Computed values

OsSe2 (No. 12) by r²SCAN+rVV10 -> E above hull 66 meV per atom, cohesive energy 4.89 eV/atom, D_calc 9.18 g cm⁻³, formation energy with SOC -0.214 eV/atom; vs lab value: OsSe2 (Pa-3): cohesive energy = 4.42 eV per atom (heats of formation), formation enthalpy = -120.1 kJ/mol (298.15 K)
MnCrSnCl6 (No. 9) by r²SCAN+U+rVV10 -> E above hull 29 meV per atom, D_calc 3.25 g cm⁻³, formation energy with SOC -1.341 eV/atom
Co2FeCl6 (No. 72) by r²SCAN+U+rVV10 -> E above hull 93 meV per atom, D_calc 2.79 g cm⁻³
Sr(NH3)2Br2 (C2/m) by r²SCAN+rVV10 -> E above hull 0.0 meV per atom, cohesive energy 3.54 eV/atom, D_calc 2.53 g cm⁻³
Rb2NpO2Cl4 (No. 12) by r²SCAN+rVV10 -> E above hull 0.0 meV per atom, cohesive energy 4.40 eV/atom, D_calc 4.21 g cm⁻³, formation energy with SOC -2.462 eV/atom
Cs3K2VF9 (No. 12) by r²SCAN+U -> E above hull 22 meV per atom, D_calc 3.82 g cm⁻³
Y2BiSbO8 (No. 65) by DFT (r2SCAN) -> E above hull 83 meV per atom, cohesive energy 5.32 eV/atom, D_calc 6.37 g cm⁻³, formation energy with SOC -2.296 eV/atom
Fr4Mn3F10 (No. 139) by r²SCAN+U -> E above hull 10 meV per atom, D_calc 6.59 g cm⁻³, formation energy with SOC -2.953 eV/atom
Ba7Ge(BO3)6 (No. 148) by DFT (r2SCAN) -> E above hull 9 meV per atom, cohesive energy 6.22 eV/atom, D_calc 4.96 g cm⁻³
BaSr2Cr2O8 (C2) by r²SCAN+U -> E above hull 1 meV per atom, D_calc 4.86 g cm⁻³
Mg2PoS (I-42d) by r²SCAN+rVV10 -> E above hull 67 meV per atom, cohesive energy 3.44 eV/atom, D_calc 4.21 g cm⁻³, formation energy with SOC -1.093 eV/atom
YScSe3 (C2) by r²SCAN+rVV10 -> E above hull 25 meV per atom, cohesive energy 5.39 eV/atom, D_calc 4.76 g cm⁻³
Y2O3 (No. 167) by DFT (r2SCAN) -> E above hull 50 meV per atom, cohesive energy 7.17 eV/atom, D_calc 5.15 g cm⁻³; vs lab value: Y2O3 (Ia-3): cohesive energy = 7.257 eV per atom (heats of formation); Y2O3 (cubic, Ia-3): density = 5.03 g/cm³ (theoretical density)
LiTlMoO4 (No. 8) by DFT (r2SCAN) -> E above hull 1 meV per atom, cohesive energy 4.95 eV/atom, D_calc 4.92 g cm⁻³, formation energy with SOC -1.975 eV/atom
SrHgZnF6 (P-31c) by DFT (r2SCAN) -> E above hull 54 meV per atom, cohesive energy 3.76 eV/atom, D_calc 5.49 g cm⁻³, formation energy with SOC -2.754 eV/atom
FrMoCl6 (No. 15) by r²SCAN+U+rVV10 -> E above hull 3 meV per atom, D_calc 3.88 g cm⁻³, formation energy with SOC -1.306 eV/atom
LaAgOSe (No. 129) by DFT (r2SCAN) -> E above hull 0.0 meV per atom, cohesive energy 5.26 eV/atom, D_calc 7.07 g cm⁻³
Tl2VF6 (Immm) by r²SCAN+U -> E above hull 15 meV per atom, D_calc 6.15 g cm⁻³, formation energy with SOC -2.577 eV/atom
Na3AgF6 (No. 14) by DFT (r2SCAN) -> E above hull 23 meV per atom, cohesive energy 3.43 eV/atom, D_calc 3.69 g cm⁻³
Sr2ScGaSe5 (No. 36) by r²SCAN+rVV10 -> E above hull 8 meV per atom, cohesive energy 4.57 eV/atom, D_calc 4.94 g cm⁻³
Sr3CaPtO6 (No. 167) by DFT (r2SCAN) -> E above hull 0.0 meV per atom, cohesive energy 5.31 eV/atom, D_calc 6.27 g cm⁻³, formation energy with SOC -2.571 eV/atom
Sr3Ti5O12 (No. 15) by r²SCAN+U -> E above hull 31 meV per atom, D_calc 4.29 g cm⁻³
C12H36Cl3CrO6S6 (R-3) by r²SCAN+rVV10 -> E above hull 128 meV per atom, cohesive energy 3.84 eV/atom, D_calc 1.59 g cm⁻³
Ca5Ge2As2 (Cmce) by r²SCAN+rVV10 -> E above hull 57 meV per atom, cohesive energy 3.87 eV/atom, D_calc 3.55 g cm⁻³
Tl2PuF6 (No. 71) by r²SCAN+U -> E above hull 0.0 meV per atom, D_calc 7.59 g cm⁻³
BaInF5 (No. 15) by DFT (r2SCAN) -> E above hull 69 meV per atom, cohesive energy 4.65 eV/atom, D_calc 4.15 g cm⁻³
Cs3YSb2 (No. 72) by r²SCAN+rVV10 -> E above hull 20 meV per atom, cohesive energy 2.88 eV/atom, D_calc 4.10 g cm⁻³, formation energy with SOC -0.835 eV/atom
TaN (No. 109) by DFT (r2SCAN) -> E above hull 60 meV per atom, cohesive energy 7.67 eV/atom, D_calc 15.02 g cm⁻³, formation energy with SOC -1.294 eV/atom; vs lab value: TaN (hexagonal): formation enthalpy = -252.5 kJ/mol; TaN (hexagonal, P-62m): cohesive energy = 7.8 eV per atom (atomization enthalpy at 298 K, thermochemical cycle); TaN (phase not stated): density = 14.1 g/cm³ (X-ray density)
Na2AgCuF8 (P-1) by DFT (r2SCAN) -> E above hull 37 meV per atom, cohesive energy 3.31 eV/atom, D_calc 3.73 g cm⁻³
RaMnPoO6 (No. 149) by DFT (r2SCAN) -> E above hull 59 meV per atom, cohesive energy 4.41 eV/atom, D_calc 6.75 g cm⁻³, formation energy with SOC -1.678 eV/atom
PbGaF5 (No. 87) by DFT (r2SCAN) -> E above hull 11 meV per atom, cohesive energy 4.21 eV/atom, D_calc 6.37 g cm⁻³, formation energy with SOC -2.714 eV/atom
Cs2LiCu2Br6 (No. 12) by r²SCAN+U+rVV10 -> E above hull 23 meV per atom, D_calc 4.43 g cm⁻³